DFT results

Formula & Symmetry & Method & Result \\
\hline
Ba₃Bi₂N₇ (barium bismuth nitride) & No. 139 & DFT-PBEsol & unit cell volume (24 atoms) 422.2 Å³ \\
WTe2 & P-6m2 & rev-vdW-DF2 & unit cell volume (Z = 3) 246.4 Å³ \\
Cu3Cr2O8 & P-1 & r2SCAN+U & unit cell volume 153.4 Å³; number of formula units Z 1 \\
intermetallic ZrAu₂ & No. 139 & BEEF-vdW & volume of the unit cell (6 atoms) 116.9 Å³; volume per atom 19.48 Å³ \\
Cu₂ZnTe₃ (copper zinc telluride) & No. 9 & r2SCAN+rVV10 & volume of the conventional unit cell (Z = 4) 614.6 Å³ \\
KTlF4 & P-6 & DFT-r2SCAN & unit cell volume 245.3 Å³; number of atoms in the cell 18; volume per atom 13.63 Å³ \\
Bi₃Rb₂CsTe₂SSe₃ & No. 8 & DFT-PBEsol & conventional cell volume (24 atoms) 804.1 Å³ \\
Zn₂GeS₄ & No. 82 & DFT-PBE & conventional cell volume 298.8 Å³; number of formula units Z 2; volume per atom 21.34 Å³ \\
Zr₄NbN₅ (zirconium niobium nitride) & No. 166 & rev-vdW-DF2 & unit cell volume (hexagonal axes) 356.3 Å³; number of formula units Z 3; volume per atom 11.88 Å³ \\
ZrV₂N (zirconium vanadium nitride) & No. 129 & AM05 & unit cell volume 101.9 Å³; number of formula units Z 2; volume per atom 12.73 Å³ \\
Sr₂AuSb (strontium gold antimonide) & No. 38 & DFT-PBEsol & cell volume V 246.0 Å³; number of atoms in the cell 8 \\
La₂ZrO₂ (lanthanum zirconium oxide) & No. 139 & DFT-PBEsol & unit cell volume (Z = 2) 241.2 Å³ \\
TiHf₂Se₃Te₃ & No. 8 & rev-vdW-DF2 & unit cell volume 481.4 Å³; number of atoms in the cell 18 \\
intermetallic BaHgSn & No. 194 & DFT-r2SCAN & unit cell volume 205.4 Å³; number of formula units Z 2 \\
intermetallic FeCo₃Pd₂ & No. 156 & PET-OMat-S (machine-learned potential) & cell volume (Z = 2) 150.7 Å³ \\
Ca2AuBi & Fm-3m & SOGGA & conventional cell volume 415.6 Å³; number of formula units Z 4 \\
hexagonal close-packed Ru & - & DFT-PBEsol & unit-cell volume 26.63 Å³; number of atoms in the cell 2 \\
Ba₂Li₂OTe₂ & No. 139 & r2SCAN+rVV10 & unit cell volume 386.5 Å³; number of atoms in the cell 14 \\
Mg₄SiN₄ & No. 61 & DFT-r2SCAN & unit cell volume 829.4 Å³; number of formula units Z 8; volume per atom 11.52 Å³ \\
intermetallic SrNiPbSn & No. 63 & DFT-PBE & conventional cell volume (16 atoms) 417.6 Å³ \\
SiPS₃ & No. 7 & rVV10 & cell volume V (Z = 4) 465.0 Å³; volume per atom 23.25 Å³ \\
intermetallic Pt₂AgGa & No. 123 & DFT-PBEsol & cell volume (4 atoms) 60.31 Å³ \\
intermetallic Ta₂NbW₅ & No. 65 & SOGGA & unit cell volume (Z = 4) 518.1 Å³ \\
LiMnRuBr₆ (lithium manganese ruthenium bromide) & No. 2 & r2SCAN+U+rVV10 & unit cell volume (18 atoms) 446.6 Å³; volume per atom 24.81 Å³ \\